Calculated properties

r²SCAN + spin-orbit coupling run on Ca3N8O6P6 (space group P-3), holes in the valence band finished: (S²σ/τ)_max at T = 300 K = 9.3 ×10¹⁰ W/(m K² s), (S²σ/τ)_max at T = 600 K = 18 ×10¹⁰ W/(m K² s), (S²σ/τ)_max at T = 900 K = 23 ×10¹⁰ W/(m K² s)
HSE06 + spin-orbit coupling run on GeNbRh (space group F-43m), holes in the valence band finished: (S²σ/τ)_max at T = 300 K = 44 ×10¹⁰ W/(m K² s), (S²σ/τ)_max at T = 600 K = 130 ×10¹⁰ W/(m K² s), (S²σ/τ)_max at T = 900 K = 190 ×10¹⁰ W/(m K² s)
HSE06 + spin-orbit coupling run on Rb2S2 (space group P-62m), holes in the valence band finished: (S²σ/τ)_max at T = 300 K = 16 ×10¹⁰ W/(m K² s), (S²σ/τ)_max at T = 600 K = 22 ×10¹⁰ W/(m K² s), (S²σ/τ)_max at T = 900 K = 22 ×10¹⁰ W/(m K² s)
HSE06 + spin-orbit coupling run on Pt2Se3Te (space group C2/m), n-type carriers finished: (S²σ/τ)_max at T = 300 K = 14 ×10¹⁰ W/(m K² s), (S²σ/τ)_max at T = 600 K = 41 ×10¹⁰ W/(m K² s), (S²σ/τ)_max at T = 900 K = 66 ×10¹⁰ W/(m K² s)